Calculated properties

crystal	space group	method	result
Mg8Pt2Cu	Immm	DFT (r2SCAN)	unit cell volume 401.5 Å³; number of formula units Z 2; volume per atom 18.25 Å³
monoclinic Na6Ag4Mg5Si5O20	Pc	r2SCAN+rVV10	unit cell volume (Z = 2) 1006 Å³
Mg3RuPd2InGe2	Amm2	HISS	cell volume (Z = 2) 300.0 Å³
rhombohedral Tl2InWO3F3	R3	hybrid DFT (HSE06)	unit cell volume (hexagonal axes, 30 atoms) 588.6 Å³
Sr2WTeO8	I-4	DFT (r2SCAN)	cell volume V (24 atoms) 355.1 Å³
tetragonal BaMg4	I4/mmm	DFT (PBEsol)	unit cell volume 309.7 Å³; number of formula units Z 2; volume per atom 30.97 Å³
orthorhombic MgMoTeO6	P2_12_12	DFT (PBE)	cell volume (Z = 2) 257.0 Å³
trigonal Nb8Al2C3N3	P-3m1	MACE-MPA-0 (machine-learned potential)	cell volume 205.9 Å³; number of atoms in the cell 16